Simulation summary

- C$_{9}$H$_{7}$NaO$_{7}$ [#2]: r2SCAN+rVV10 unit cell volume 458.4 Å³, number of formula units Z 2
- LaNiC$_{2}$ (lanthanum nickel carbide) [#38]: MS2 unit cell volume 109.6 Å³, number of atoms in the cell 8
- In (indium) [#166]: GGA-PBEsol unit cell volume (hexagonal axes, 3 atoms) 78.05 Å³, volume per atom 26.02 Å³
- SnGaF$_{5}$ [#15]: SOGGA unit cell volume (28 atoms) 410.6 Å³
- KCrAs$_{2}$S$_{7}$ [#5]: SevenNet-0 (machine-learned potential) unit cell volume 592.6 Å³, number of atoms in the cell 22, volume per atom 26.93 Å³
- MoPt$_{5}$ [#189]: r2SCAN+SOC unit cell volume (6 atoms) 91.43 Å³
- Ti3GeC [Cmcm]: r²SCAN unit cell volume 277.0 Å³, number of formula units Z 4
- Cd$_{3}$Pt$_{4}$Zn [#139]: GGA-PBEsol unit cell volume 255.9 Å³, number of formula units Z 2
- HfS$_{2}$Cl$_{2}$ [#12]: rev-vdW-DF2 unit cell volume (20 atoms) 453.1 Å³
- WRuN [#160]: r²SCAN unit cell volume (hexagonal axes) 104.6 Å³, number of atoms in the cell 9
- SmSCl [#59]: GGA-PBE unit cell volume 192.0 Å³, number of formula units Z 2
- Cs$_{4}$PbU$_{3}$O$_{12}$ [#229]: r²SCAN unit cell volume (40 atoms) 708.4 Å³, volume per atom 17.71 Å³